First-principles data

Formula, Space group, Theory, Magnetic anisotropy energy (MAE) [meV per magnetic atom], Magnetic hardness parameter κ, Theoretical maximum energy product [kJ/m³], Spin-only magnetisation [T]
Fe₃Co₃Ge₂ (iron cobalt germanide), "Pmmm, orthorhombic", r²SCAN with spin–orbit coupling, 0.014, 0.30, 241, 1.44